Simulation summary

Formula	Space group	Method	Shear modulus (VRH average) [GPa]	Young's modulus (Voigt–Reuss–Hill average) [GPa]	Single-crystal elastic constant C11 [GPa]	Single-crystal elastic constant C12 [GPa]	Single-crystal elastic constant C44 [GPa]	Poisson's ratio (Hill)
In3S4	No. 227	PET-MAD-S 1.6 (machine-learned potential)	16.82	46.24	77.45	53.43	21.08	0.375